{"formula": "ScPdAl", "sg": "P-62m", "xc": "r2SCAN", "λ_dip (reflectance) [nm]": 690, "reflectance at the dip [%]": 56}
{"formula": "CuTi4Hf", "sg": "P4/mmm, No. 123", "xc": "r2SCAN", "λ_dip (reflectance) [nm]": 410, "reflectance at the dip [%]": 46}
{"formula": "CuLaSrGe3", "sg": "Fmmm, No. 69", "xc": "r2SCAN", "λ_dip (reflectance) [nm]": 660, "reflectance at the dip [%]": 43}
{"formula": "AgMgCaSr", "sg": "F-43m, No. 216", "xc": "r2SCAN", "λ_dip (reflectance) [nm]": 510, "reflectance at the dip [%]": 46}
{"formula": "Ba2Zn4InAl3", "sg": "P-4m2", "xc": "r2SCAN", "λ_dip (reflectance) [nm]": 710, "reflectance at the dip [%]": 52}
{"formula": "Ca2Mg3Zn3Ge3", "sg": "P-62m", "xc": "r2SCAN", "λ_dip (reflectance) [nm]": 390, "reflectance at the dip [%]": 52}
{"formula": "Sc5NiIn4", "sg": "P4/mmm", "xc": "r2SCAN", "λ_dip (reflectance) [nm]": 650, "reflectance at the dip [%]": 44}
{"formula": "Sn2KI6", "sg": "C2/m, No. 12", "xc": "r2SCAN+rVV10", "λ_dip (reflectance) [nm]": 520, "reflectance at the dip [%]": 13}
{"formula": "RuUK2O6", "sg": "Fm-3m, No. 225", "xc": "r2SCAN", "λ_dip (reflectance) [nm]": 610, "reflectance at the dip [%]": 17}
{"formula": "BaLaCu2Ge2", "sg": "P-3m1", "xc": "r2SCAN", "λ_dip (reflectance) [nm]": 520, "reflectance at the dip [%]": 26}
{"formula": "RhLaSb", "sg": "P6_3/mmc, No. 194", "xc": "r2SCAN+rVV10", "λ_dip (reflectance) [nm]": 560, "reflectance at the dip [%]": 33}
{"formula": "CuRuLa2", "sg": "Fm-3m, No. 225", "xc": "r2SCAN", "λ_dip (reflectance) [nm]": 460, "reflectance at the dip [%]": 46}
{"formula": "ZnVTi2", "sg": "P4/mmm, No. 123", "xc": "r2SCAN", "λ_dip (reflectance) [nm]": 570, "reflectance at the dip [%]": 48}
{"formula": "Pt4Sr2As3", "sg": "I-4m2, No. 119", "xc": "r2SCAN", "λ_dip (reflectance) [nm]": 480, "reflectance at the dip [%]": 38}
{"formula": "Ti6SiAs2", "sg": "P-62m", "xc": "r2SCAN", "λ_dip (reflectance) [nm]": 480, "reflectance at the dip [%]": 39}
{"formula": "Au2Pd2Nb", "sg": "C2/m, No. 12", "xc": "r2SCAN", "λ_dip (reflectance) [nm]": 520, "reflectance at the dip [%]": 53}